Computed values

Q: What does MACE-MPA-0 (machine-learned potential) give for Pd<sub>8</sub>SbI (P-4, no. 81)?
A: The unit-cell volume (Z = 1) is 178.1 Å³.

Q: What does PBEsol give for Ba2Ag5BiSe2S4 (C2/m)?
A: The unit-cell volume (28 atoms) is 654.4 Å³ and the volume per atom is 23.37 Å³.

Q: What does r2SCAN give for TaWMoN<sub>3</sub> (P3m1, no. 156)?
A: The unit-cell volume (Z = 1) is 62.18 Å³.

Task: estimate the r2SCAN result for Pd<sub>5</sub>Ag<sub>2</sub>Si<sub>3</sub> (Pmc2<sub>1</sub>, no. 26).
Answer: volume of the conventional unit cell 1185 Å³ and number of formula units Z 8

Q: What does PET-OMat-S (machine-learned potential) give for TaMo<sub>7</sub> (I4/mmm, no. 139)?
A: The unit cell volume (Z = 2) is 256.8 Å³ and the volume per atom is 16.05 Å³.

Q: What does r2SCAN give for V<sub>6</sub>Ga<sub>2</sub>H (I4/mmm, no. 139)?
A: The cell volume (Z = 2) is 218.7 Å³ and the volume per atom is 12.15 Å³.

Q: What does PET-OMAD-S (machine-learned potential) give for mercuric telluride (HgTe) (P6<sub>3</sub>/mmc, no. 194) (remark: doubtful: it relaxed to a cell whose proportions differ from the given one's by over 8%)?
A: The cell volume is 131.5 Å³ and the number of atoms in the cell is 4.

Task: estimate the PBE result for Sm2RuAl3 (R-3m).
Answer: unit cell volume (hexagonal axes) 358.9 Å³, number of formula units Z 3 and volume per atom 19.94 Å³

Task: estimate the HSE06 result for BiNb<sub>3</sub>O<sub>9</sub> (P2<sub>1</sub>/m, no. 11).
Answer: unit-cell volume (26 atoms) 334.4 Å³

Q: What does r2SCAN give for CdZr4(PO4)6 (R-3)?
A: The unit cell volume (hexagonal axes) is 1524 Å³, the number of formula units Z is 3 and the volume per atom is 14.51 Å³.

Q: What does HISS+SOC give for Sc3SeP2 (Immm)?
A: The cell volume is 228.5 Å³ and the number of atoms in the cell is 12.

Q: What does r²SCAN+rVV10 give for SiTeSe (I2<sub>1</sub>2<sub>1</sub>2<sub>1</sub>, no. 24)?
A: The cell volume V is 353.8 Å³, the number of formula units Z is 4 and the volume per atom is 29.48 Å³.

Q: What does HSE06 give for Sc<sub>2</sub>O<sub>2</sub>Se (P2<sub>1</sub>/m, no. 11)?
A: The conventional cell volume (10 atoms) is 154.2 Å³ and the volume per atom is 15.42 Å³.

Q: What does MACE-MPA-0 (machine-learned potential) give for cadmium cyanamide (CdCN<sub>2</sub>) (C2/m, no. 12)?
A: The unit cell volume (Z = 2) is 110.0 Å³.

Q: What does r²SCAN+rVV10 give for LaAs2 (P21/c)?
A: The volume of the unit cell (Z = 4) is 301.3 Å³.

Q: What does r2SCAN give for Ru<sub>2</sub>B (P6<sub>3</sub>/mmc, no. 194)?
A: The unit cell volume (Z = 2) is 67.68 Å³ and the volume per atom is 11.28 Å³.

Q: What does r2SCAN give for Cu<sub>2</sub>Au<sub>5</sub>Al (Pbam, no. 55)?
A: The volume of the unit cell (16 atoms) is 250.4 Å³.

Q: What does PBEsol give for Ba2CuO4 (I4/mmm)?
A: The volume of the conventional unit cell (Z = 2) is 202.2 Å³ and the volume per atom is 14.44 Å³.

Q: What does SCAN give for Magnéli phase tetravanadium heptoxide?
A: The unit-cell volume (22 atoms) is 220.0 Å³ and the volume per atom is 10.00 Å³.

Task: estimate the PBE+D3(BJ) result for HfSeS (P3m1).
Answer: volume of the unit cell 139.1 Å³ and number of atoms in the cell 6

Task: estimate the PET-MAD-S 1.6 (machine-learned potential) result for Hf<sub>4</sub>Zr<sub>4</sub>Mo<sub>3</sub>WIr<sub>4</sub> (P-43m, no. 215).
Answer: unit cell volume 284.8 Å³, number of formula units Z 1 and volume per atom 17.80 Å³

Q: What does PBE give for rock-salt SrTe (Fm-3m)?
A: The volume of the conventional unit cell (8 atoms) is 301.4 Å³.

Task: estimate the PET-OMAD-S (machine-learned potential) result for SnPt<sub>3</sub>O<sub>8</sub> (C2/m, no. 12).
Answer: volume of the unit cell (24 atoms) 264.1 Å³ and volume per atom 11.00 Å³

Q: What does r2SCAN give for K2PdPb (Fm-3m)?
A: The volume of the unit cell (16 atoms) is 508.3 Å³ and the volume per atom is 31.77 Å³.

Task: estimate the PET-OMAD-S (machine-learned potential) result for ordered Hg<sub>0.5</sub>Cd<sub>0.5</sub>S (R3m, no. 160).
Answer: cell volume V (hexagonal axes, 12 atoms) 300.2 Å³

Task: estimate the SevenNet-0 (machine-learned potential) result for Hg<sub>2</sub>Zn<sub>5</sub>S<sub>7</sub> (I-4m2, no. 119).
Answer: volume of the conventional unit cell 616.3 Å³ and number of atoms in the cell 28

Task: estimate the HISS result for ScCoGa<sub>5</sub> (P4/mmm, no. 123).
Answer: unit cell volume 108.7 Å³ and number of atoms in the cell 7

Q: What does r²SCAN+D3(BJ) give for C2H10N2OSe3W (P21/c)?
A: The unit-cell volume (76 atoms) is 929.0 Å³ and the volume per atom is 12.22 Å³.

Task: estimate the PET-OMAD-S (machine-learned potential) result for TiTaWAl (P4mm, no. 99).
Answer: unit cell volume (4 atoms) 64.65 Å³ and volume per atom 16.16 Å³

Task: estimate the r2SCAN result for ordered Ta<sub>0.4</sub>Nb<sub>0.6</sub>C (C2/m, no. 12).
Answer: cell volume 223.9 Å³ and number of atoms in the cell 20

Task: estimate the PBEsol result for TaW<sub>2</sub>MoC<sub>4</sub> (Pmm2, no. 25).
Answer: unit cell volume (Z = 1) 83.94 Å³ and volume per atom 10.49 Å³

Task: estimate the r²SCAN+rVV10 result for Ga4SeS5 (Pmm2).
Answer: volume of the conventional unit cell 219.2 Å³, number of formula units Z 1 and volume per atom 21.92 Å³